Simulation summary

## Co<sub>6</sub>Ni<sub>5</sub>Pt (Immm)
r2SCAN meta-GGA results
m(Pt): 0.37 μB

## Ba<sub>2</sub>GeS<sub>5</sub> (Cm)
HSE06 hybrid DFT results
calculated VBM–CBM gap: 2.51 eV

## Be2TeSe (I-42d)
r²SCAN+rVV10 results
net magnetic moment μ: 0.00 μB per atom

## InP<sub>3</sub> (indium triphosphide) (R-3m)
r2SCAN meta-GGA results
intrinsic resistivity at 300 K: 77.0 μΩ-cm